r²SCAN gives hexagonal Zr6FePd2 (space group P-62m) a reflectivity (450 nm) of 54 %, a reflectivity (550 nm) of 59 %, a reflectivity (633 nm) of 60 % and a reflectivity (650 nm) of 61 %.

GGA-PBEsol gives monoclinic AgCd2GaSe4 (space group Pm) a formation energy per atom of -0.4 eV atom⁻¹.

r2SCAN+rVV10 shifted to the HSE06 gap predicts that monoclinic CdS6I2 (space group C2/m) has a long-wavelength limit of the optical refractive index n_∞ of 2.34, a high-frequency dielectric constant ε_∞ of 5.45, a refractive index at 589 nm of 2.47, an optical birefringence (λ → ∞) of 0.299, an optical birefringence at 589 nm of 0.352 and an Abbe number (ν_d) of 12.

r²SCAN gives hexagonal KZnSeF (space group P6_3mc) an avg. Bader vol. (K) of 20.4 Å3, an avg. Bader vol. (Zn) of 14.5 Å3, an avg. Bader vol. (Se) of 35.8 Å3 and an avg. Bader vol. (F) of 17.4 Å3.

r2SCAN+rVV10 shifted to the HSE06 gap predicts that monoclinic Zn2PuBr8 (space group C2/m) has a computed absorption onset relative to the band gap of 0.06 eV, a photon energy at which the direct absorption coefficient reaches 10 μm⁻¹ of 1.42 eV, a direct absorption coefficient at 589 nm of 1.5 per μm and a limiting efficiency of a 0.5-micrometre-thick solar cell based on the direct absorption spectrum of 29.3 %.

r²SCAN predicts that hexagonal Hf2Zr3Sb3 (space group P6_3/mcm) has a DOS at E_F of 0.68 per eV per atom.

HSE predicts that orthorhombic Au2GeSSe2 (space group Cmc2_1) (remark: doubtful: it relaxed to a cell whose proportions differ from the given one's by over 8%) has a computed band gap E_g of 2.1 eV.

r²SCAN predicts that BaSr2Pt9 (space group R-3m) has a stiffness coefficient c11 of 220 GPa, a stiffness coefficient c12 of 103 GPa, a stiffness coefficient c13 of 103 GPa, a stiffness coefficient c33 of 255 GPa, a stiffness coefficient c44 of 62.8 GPa and a stiffness coefficient c14 of 13.2 GPa.